Simulation summary

Task: estimate the DFT-r2SCAN result for Al3 Ru4 Si1 (space group R$\bar{3}$m, no. 166).
Answer: ruthenium 4d occupation number per atom 7.6, occupied Ru 4d band center relative to the Fermi level -2.33 eV, aluminum 3p occupation number per atom 2.0, occupied Al 3p band center relative to the Fermi level -3.94 eV, silicon 3p occupation number per atom 2.6 and occupied Si 3p band center relative to the Fermi level -4.45 eV

Q: What does HSE06 + spin-orbit coupling give for holes in BaCu2SnSeS3 (space group P1)?
A: The thermoelectric power at 600 K and a carrier density of 1e+18 cm⁻³ is 654 μV K⁻¹, the thermoelectric power at 600 K and a carrier density of 1e+19 cm⁻³ is 457 μV K⁻¹, the thermoelectric power at 600 K and a carrier density of 1e+20 cm⁻³ is 271 μV K⁻¹ and the thermoelectric power at 600 K and a carrier density of 1e+21 cm⁻³ is 129 μV K⁻¹.

Q: What does HSE06 + spin-orbit coupling give for electron carriers in Sc2 Se2 Te1 (space group Immm, no. 71)?
A: The maximum PF/τ at 300 K is 14 ×10¹⁰ W/(m K² s), the maximum PF/τ at 600 K is 35 ×10¹⁰ W/(m K² s) and the maximum PF/τ at 900 K is 62 ×10¹⁰ W/(m K² s).

Q: What does r²SCAN + spin-orbit coupling give for RbAg2PSe4 (space group I-42m)?
A: The energy separation of the spin-split valence bands is 3 meV, the spin-splitting parameter α of the valence band is 0.12 eV Å, the conduction-band spin splitting is 0.00 meV and the spin-splitting coefficient α$_{CB}$ is 0.06 eV Å.

Task: estimate the DFT-r2SCAN result for Ca1 F4 Na2 (space group I4$_1$/amd, no. 141).
Answer: m$_e$* 0.58 m0

Task: estimate the DFT-r2SCAN result for Al2 N4 Sr3 (space group Pnna, no. 52).
Answer: rms vibrational amplitude of N in the a direction at 298 K 0.091 Å, N rms displacement from equilibrium along b, ⟨u_b²⟩^(1/2), at 298 K 0.076 Å and rms displacement of N along c at 298 K 0.093 Å

Q: What does DFT-r2SCAN give for rock salt VH(111) surface (space group Fm$\bar{3}$m, no. 225)?
A: The γ$_{surf}$ is 2.15 J m⁻².

Task: estimate the DFT-r2SCAN result for La2Pd3Al4Sn (space group P-4m2).
Answer: (ρλ)_max (worst transport axis) 40.2 ×10⁻¹⁶ Ω m²

Q: What does DFT-HSE06 give for the Ge-O pair (Ge$_\text{Si}$–O$_\text{N}$) in beta-Si$_3$N$_4$?
A: The metastable (+/0) level relative to the valence band maximum is 3.28 eV, the metastable (+/0) level's depth below the conduction band minimum is 2.50 eV, the metastable (0/−) level relative to the valence band maximum is 2.67 eV and the metastable (0/−) level's depth below the conduction band minimum is 3.11 eV.

Task: estimate the DFT-r2SCAN result for Ag6 Ca1 La2 (space group P6/mmm, no. 191).
Answer: electronic density of states at the Fermi level N(E$_F$) 0.76 per eV per atom

Q: What does r²SCAN+rVV10 give for Bi2 Ca1 O9 Ta2(112) surface (space group C2/m, no. 12)?
A: The γ$_{surf}$ is 1.15 J m⁻².

Task: estimate the r²SCAN+D3(BJ)-ATM result for La9Al3O2 (space group P-3m1).
Answer: electronic density of states near the Fermi level (within about 0.4 eV) 0.847 states/eV per atom

Q: What does DFT-r2SCAN give for SrSiF (space group R-3m)?
A: The energy spacing of the two uppermost valence bands is 0.35 eV.

Task: estimate the r²SCAN+rVV10 result for Sc2SnSiSe6 (space group P-1).
Answer: ρ$_{calc}$ 4.03 g/cm^3, energy relative to competing phases 48 meV per atom and cohesive energy per atom 4.48 eV atom⁻¹

Q: What does DFT-r2SCAN give for O11 Sr6 Ta2 (space group P1, no. 1)?
A: The NLO coefficient d$_{powder}$ is 0.45 pm/V, the maximum second-order NLO coefficient d for co-polarized fundamental and SH waves is 0.80 pm/V and the Miller's delta is 0.025 pm/V.

Task: estimate the DFT-r2SCAN result for Al4 Fe1 N5 (space group I$\bar{4}$, no. 82).
Answer: bulk modulus B$_0$ 203 GPa